compound  symmetry  functional  result
Mg₃N₄SiSr  I4₁/a, #88  DFT (r2SCAN)  shear modulus 81.2 GPa; Young's modulus 201 GPa; Poisson ratio 0.24; density 3.62 g/cm³; hydrostatic bulk modulus 129 GPa; universal anisotropy index 0.09
alpha-BiO₄Ta  -  DFT (r2SCAN)  shear modulus 49 GPa; Young's modulus 126 GPa
infinite-layer BaCuO₂  -  r²SCAN+U  shear modulus 63 GPa; Young's modulus 159 GPa
bismuth neptunium oxide Bi₆NpO₁₂  R-3, #148  DFT (r2SCAN)  shear modulus 29 GPa; Young's modulus 74 GPa
strontium iron palladium arsenide SrFePdAs₂  I-4m2, #119  DFT (r2SCAN)  shear modulus 25.4 GPa; Young's modulus 67.1 GPa; Poisson ratio 0.32; density 6.55 g/cm³; hydrostatic bulk modulus 58.7 GPa; universal anisotropy index 1.1
Ni2CuAl  P-3m1  DFT (r2SCAN)  shear modulus 85 GPa; Young's modulus 221 GPa
ScAg3  Pmmn  DFT (r2SCAN)  shear modulus 36.1 GPa; Young's modulus 96.6 GPa; Poisson ratio 0.34; density 8.46 g/cm³; hydrostatic bulk modulus 99.2 GPa; universal anisotropy index 0.36
intermetallic VZn₃Ga₃  R-3m, #166  DFT (r2SCAN)  shear modulus 64.1 GPa; Young's modulus 160 GPa; Poisson ratio 0.25; density 6.96 g/cm³; hydrostatic bulk modulus 105 GPa; universal anisotropy index 0.35